DFT results

Cs2CdGeCl6 (space group Fm-3m) was studied in HSE, where its unit cell volume equals 1194 Å³ and its number of atoms in the cell equals 40.